Simulation summary

| Crystal | Symmetry | Functional | Result |
|---|---|---|---|
| PbBiS2F | P4/nmm | r2SCAN+rVV10 | EFG tensor eigenvalue V_zz for F 0.70 ×10²¹ V/m²; η of the EFG at F 0.00 |
| CuInTe2 | Pmn21, orthorhombic | r2SCAN+rVV10 | EFG tensor eigenvalue V_zz for Cu 3.18 ×10²¹ V/m²; η of the EFG at Cu 0.62; Cu quadrupolar coupling constant C_Q (absolute value) 16.9 MHz; highest-frequency Cu NQR line 8.98 MHz; EFG tensor eigenvalue V_zz for In -9.41 ×10²¹ V/m²; η of the EFG at In 0.06 |
| YCu3Al2 | P6/mmm, hexagonal | DFT (r2SCAN) | EFG tensor eigenvalue V_zz for Y 2.89 ×10²¹ V/m²; η of the EFG at Y 0.00; EFG tensor eigenvalue V_zz for Cu 1.42 ×10²¹ V/m²; η of the EFG at Cu 0.25; Cu quadrupolar coupling constant C_Q (absolute value) 7.58 MHz; highest-frequency Cu NQR line 3.83 MHz |
| CoRuTe4 | P21/c, monoclinic | DFT (r2SCAN) | EFG tensor eigenvalue V_zz for Co -3.23 ×10²¹ V/m²; η of the EFG at Co 0.15; Co quadrupolar coupling constant C_Q (absolute value) 32.8 MHz; highest-frequency Co NQR line 7.02 MHz; EFG tensor eigenvalue V_zz for Ru -4.82 ×10²¹ V/m²; η of the EFG at Ru 0.40 |
| Fr2HgPdCl6 | I4/mmm, tetragonal | r2SCAN+rVV10 | EFG tensor eigenvalue V_zz for Fr -1.59 ×10²¹ V/m²; η of the EFG at Fr 0.00 |
| Ra2N2I | C2/c, monoclinic | r2SCAN+rVV10 | EFG tensor eigenvalue V_zz for I 8.97 ×10²¹ V/m²; η of the EFG at I 0.44; I quadrupolar coupling constant C_Q (absolute value) 149 MHz; highest-frequency I NQR line 43.2 MHz |
| KPbPuCl6 | P42nm, tetragonal | r2SCAN+U | EFG tensor eigenvalue V_zz for K 0.56 ×10²¹ V/m²; η of the EFG at K 0.24; K quadrupolar coupling constant C_Q (absolute value) 0.819 MHz; highest-frequency K NQR line 0.413 MHz; EFG tensor eigenvalue V_zz for Pb -4.49 ×10²¹ V/m²; η of the EFG at Pb 0.54 |
| Sc8CP3Te3 | R-3m, rhombohedral | DFT (r2SCAN) | EFG tensor eigenvalue V_zz for C 0.15 ×10²¹ V/m²; η of the EFG at C 0.00; EFG tensor eigenvalue V_zz for P -1.18 ×10²¹ V/m²; η of the EFG at P 0.53; EFG tensor eigenvalue V_zz for Te 7.54 ×10²¹ V/m²; η of the EFG at Te 0.61 |